formula & space group & functional & conventional cell volume (12 atoms) [Å³] & volume per atom [Å³] \\
\hline
orthorhombic BaSeI & Immm, #71 & PBEsol & 475.2 & 39.60 \\